PbSO4 (Pnma): calculated and measured properties

Density: experiment: 6.23 g/cm³; 6.29 g/cm³ (anglesite) | calculated: r2SCAN+rVV10 5.88 g/cm³; r²SCAN 5.75 g/cm³
Cohesive energy: experiment: 2390.4 kJ/mol, or 4.1291 eV per atom (298.15 K, atomisation enthalpy at 298 K) | calculated: r2SCAN+rVV10 4.53 eV/atom; r²SCAN 4.41 eV/atom
Formation energy: experiment: -919.94 kJ/mol, or -1.5891 eV/atom (formation enthalpy, anglesite, 298 K); -219.9 kcal/mol, or -1.589 eV/atom (formation enthalpy, BaSO4 type, 298 K); -219.5 kcal/mol, or -1.5864 eV/atom (formation enthalpy, single crystal, 298 K) | calculated: r2SCAN+rVV10 -1.597 eV/atom; r²SCAN -1.554 eV/atom